Calculations on trigonal TlPdTeO6 (P-31c) with r2SCAN yield a quadrupole coupling size (O) of 8.84 MHz and a highest NQR line (O) of 2.63 MHz.
With HSE06+BSE, we obtain for Rb2KCl3 (P-3m1) (on the lattice of Rb2KBr3) a binding energy of the lowest direct exciton of 1.298 eV, an energy of the lowest bright exciton of 4.509 eV and a refractive index at 589 nm with excitons of 1.652.